* Fe2CoGa [P4/mmm]: r2SCAN net magnetization 0.00 μB/atom [observed: Fe2CoGa (L2_1, Fm-3m): saturation moment per atom 1.27 μB]